DFT results

According to PBEsol, from the optical spectrum, ZrCuSi in #194 (wavelength: 633, thickness: 10) has an intraband plasma energy ħω_p of 4.30 eV.
According to r2SCAN, for one domain at 0 K, lutetium carbodiimide in #155 has a magnitude of the longitudinal piezoelectric coefficient d33 along c of 0.0 pC/N.
According to r²SCAN, Cs2HgF4 in #139 has a cell volume per atom of 22 Å³/atom.
At the r²SCAN level, AcS in #225 shows a net spin moment of 0.0 μB/atom.
At the PBEsol level, Ni2AgGe in #225 shows a bulk modulus B of 175 GPa.
At the phonons alone in PBEsol, at 300 K level, Os2AgAu2Al3 in #123 shows an electron mean free path at 300 K of 11.1 nm.
According to vdW-DF-cx, NaCl-type tin antimonide has a mass density of 7.02 g cm⁻³, an energy above the convex hull of competing phases of 3 meV/atom and a DOS at the Fermi level of 0.44 per eV per atom. When SnSb (Fm-3m) is measured, the density is 6.94 g/cm³ (B1).
According to HSE06, HgTl2SiPo4 in #121 has a calculated bandgap of 0.3 eV.